r2SCAN meta-GGA predicts that trigonal BaSn2 (P-3m1) has an ε2^inter(0.5 eV) of 16, an ε2^inter(0.75 eV) of 13, an ε2^inter(1 eV) of 11, an ε2^inter(1.25 eV) of 10, an ε2^inter(1.5 eV) of 16 and an ε2^inter(2 eV) of 19.
r2SCAN meta-GGA predicts that orthorhombic Au3Ga2Al (Pmmn) has an ε2^inter(3 eV) of 15 and an ε2^inter(5 eV) of 4.2.
r2SCAN meta-GGA predicts that ZrRh2Cu (P4/mmm) has an ε2^inter(3 eV) of 26 and an ε2^inter(5 eV) of 8.1.
r2SCAN meta-GGA predicts that ScHfZnAl (F-43m) has an ε2^inter(3 eV) of 14 and an ε2^inter(5 eV) of 5.7.
r2SCAN meta-GGA gives orthorhombic Mg2RuRhAs2 (Ibam) an ε2^inter(3 eV) of 12 and an ε2^inter(5 eV) of 10.
r2SCAN meta-GGA gives trigonal ScHf3Al8 (P3m1) an ε2^inter(3 eV) of 21 and an ε2^inter(5 eV) of 10.
r2SCAN meta-GGA predicts that Ho2Ni12P7 (P-6) has an ε2^inter(3 eV) of 11 and an ε2^inter(5 eV) of 7.1.
r2SCAN meta-GGA predicts that Pt7Zn (Fm-3m) has an ε2^inter(3 eV) of 9.6 and an ε2^inter(5 eV) of 4.9.
r2SCAN meta-GGA gives Mo2Ir3B5 (Imm2) an ε2^inter(3 eV) of 20 and an ε2^inter(5 eV) of 13.
r2SCAN meta-GGA predicts that tetragonal SrPdAgGe2 (I-4m2) has an ε2^inter(0.5 eV) of 37, an ε2^inter(0.75 eV) of 21, an ε2^inter(1 eV) of 12, an ε2^inter(1.25 eV) of 11, an ε2^inter(1.5 eV) of 10 and an ε2^inter(2 eV) of 8.8.
r2SCAN meta-GGA gives orthorhombic Ti2Zn3Ga3 (Pmmm) an ε2^inter(3 eV) of 14 and an ε2^inter(5 eV) of 17.
r2SCAN meta-GGA gives tetragonal HfAgIn2 (P4/mmm) an ε2^inter(3 eV) of 23 and an ε2^inter(5 eV) of 5.0.
r2SCAN meta-GGA gives orthorhombic ZrTa3 (Cmmm) an ε2^inter(0.5 eV) of 118, an ε2^inter(0.75 eV) of 55, an ε2^inter(1 eV) of 31, an ε2^inter(1.25 eV) of 19, an ε2^inter(1.5 eV) of 11 and an ε2^inter(2 eV) of 6.9.
r2SCAN meta-GGA gives orthorhombic CaLa3Pt2 (Pmc2_1) an ε2^inter(3 eV) of 5.8 and an ε2^inter(5 eV) of 9.0.
r2SCAN meta-GGA predicts that Pd8CuTe2 (Immm) has an ε2^inter(3 eV) of 10 and an ε2^inter(5 eV) of 5.6.
r2SCAN meta-GGA gives orthorhombic CaIr2Ga3 (Cmcm) an ε2^inter(3 eV) of 6.8 and an ε2^inter(5 eV) of 9.2.